DFT results

Compound; Symmetry; Theory; Remark; Result
CoNi₂Pt₃Cu₆; C2/m, #12; PBEsol; -; "unit cell volume 295.5 Å³; number of formula units Z 2; volume per atom 12.31 Å³"
LaYFe₂O₆; P4/mmm, #123; PBE; -; unit cell volume (Z = 1) 111.4 Å³
MgTi; Cmme; EAM (force field); doubtful: it relaxed to a cell whose proportions differ from the given one's by over 8%; "cell volume 160.9 Å³; number of formula units Z 4"
V₃Al; P4/mmm, #123; r2SCAN; -; "unit cell volume (4 atoms) 56.72 Å³; volume per atom 14.18 Å³"
Zr₂TaNbGe₂; Immm, #71; PET-OMAD-S (machine-learned potential); -; "cell volume 218.5 Å³; number of formula units Z 2; volume per atom 18.21 Å³"
ScIn2GaO6; R3; SevenNet-l3i5 (machine-learned potential); -; "cell volume (hexagonal axes, 30 atoms) 363.2 Å³; volume per atom 12.11 Å³"
BaAgBi; P63/mmc; optB88-vdW; -; "cell volume V 209.0 Å³; number of formula units Z 2; volume per atom 34.83 Å³"
AgSn₃Te₄; I4/mmm, #139; r2SCAN+rVV10; -; "unit cell volume (16 atoms) 470.9 Å³; volume per atom 29.43 Å³"